When Na2MnCl4 in Pbam is calculated with r²SCAN+U, the magnetic moment is 0.00 μB/atom.

When ScMnCo4Al2 in R-3m is calculated with r²SCAN (remark: the magnetic order is undecided), the magnetic moment is 0.52 μB/atom.

We ran r²SCAN on TbCrSi in Pnma (remark: 4f moments left out) and found that its magnetic moment is 0.00 μB/atom.

When monoclinic VCdBr<sub>4</sub> in C2/m, monoclinic is calculated with TASK, the magnetic moment is 0.50 μB/atom.

We ran r²SCAN+rVV10 on trigonal Tl<sub>6</sub>SeS<sub>2</sub> in P31m, trigonal and found that its magnetic moment is 0.00 μB/atom.

When RhPt5 in C2/m is calculated with r²SCAN, the magnetic moment is 0.51 μB/atom.

When orthorhombic Cs<sub>2</sub>HgNpBr<sub>6</sub> in Pmmn, orthorhombic is calculated with r²SCAN+U, the magnetic moment is 0.00 μB/atom.

We ran r²SCAN on FePb in P6/mmm and found that its magnetic moment is 1.35 μB/atom.

When D03 Cu<sub>3</sub>Al is calculated with r²SCAN, the magnetic moment is 0.00 μB/atom.

When hexagonal CrIr<sub>3</sub> in P6<sub>3</sub>/mmc, hexagonal is calculated with SCAN+rVV10, the magnetic moment is 0.21 μB/atom.

We ran r²SCAN on trigonal Sc<sub>3</sub>O<sub>2</sub>N in P-3m1, trigonal and found that its magnetic moment is 0.00 μB/atom.

We ran r²SCAN+U on tetragonal Cs<sub>2</sub>V<sub>3</sub>O<sub>8</sub> in P4bm, tetragonal and found that its magnetic moment is 0.08 μB/atom.

When tetragonal TiAg<sub>3</sub>Au<sub>12</sub> in P4/mmm, tetragonal is calculated with r²SCAN, the magnetic moment is 0.00 μB/atom.

When monoclinic Er<sub>3</sub>CuGe<sub>3</sub> in C2/m, monoclinic is calculated with r²SCAN (remark: 4f moments left out), the magnetic moment is 0.00 μB/atom.

We ran r²SCAN on orthorhombic V<sub>3</sub>SnO<sub>8</sub> in Immm, orthorhombic and found that its magnetic moment is 0.25 μB/atom.

When hexagonal Zr<sub>6</sub>FeAu<sub>2</sub> in P-62m, hexagonal is calculated with r²SCAN, the magnetic moment is 0.01 μB/atom.

We ran r²SCAN+U on triclinic Fe<sub>9</sub>Ga<sub>7</sub>O<sub>24</sub> in P1, triclinic and found that its magnetic moment is 0.00 μB/atom.

When trigonal K<sub>3</sub>Ag<sub>2</sub>PbF<sub>9</sub> in P-3m1, trigonal is calculated with r²SCAN, the magnetic moment is 0.00 μB/atom.

When orthorhombic ScZrFe<sub>10</sub> in Pmmm, orthorhombic is calculated with r²SCAN, the magnetic moment is 1.91 μB/atom.

We ran optB86b-vdW+SOC on MnFe2MgN in P4/mmm and found that its magnetic moment is 1.35 μB/atom.

We ran r²SCAN on Sc4In5Al2 in P2/m and found that its magnetic moment is 0.00 μB/atom.

We ran r²SCAN+U on rhombohedral GaCrF<sub>6</sub> in R32, rhombohedral and found that its magnetic moment is 0.00 μB/atom.

We ran r²SCAN on TmCuPb in P63mc (remark: 4f moments left out) and found that its magnetic moment is 0.00 μB/atom.

When TaS3 in C2/m is calculated with r²SCAN+rVV10, the magnetic moment is 0.00 μB/atom.

When LiNb6Sb4Te10 in I-43m is calculated with r²SCAN, the magnetic moment is 0.00 μB/atom.

We ran r²SCAN on monoclinic Na<sub>3</sub>Tl<sub>2</sub>CaO<sub>6</sub> in C2/m, monoclinic and found that its magnetic moment is 0.08 μB/atom.

When NbV2W7 in P2/m is calculated with r²SCAN, the magnetic moment is 0.00 μB/atom.

When tetragonal ScGeTe in P4/nmm, tetragonal is calculated with r²SCAN+rVV10, the magnetic moment is 0.00 μB/atom.

When orthorhombic CuZnSnO<sub>4</sub> in Imma, orthorhombic is calculated with r²SCAN+U, the magnetic moment is 0.00 μB/atom.

We ran r²SCAN on ZrMnFe in Amm2 and found that its magnetic moment is 0.97 μB/atom.

When tetragonal Co<sub>2</sub>NiPd in P4/nmm, tetragonal is calculated with PBEsol+SOC, the magnetic moment is 1.09 μB/atom.

We ran HSE06+D3 on orthorhombic PdPS (palladium phosphide sulfide) in Pbcn, orthorhombic and found that its magnetic moment is 0.00 μB/atom.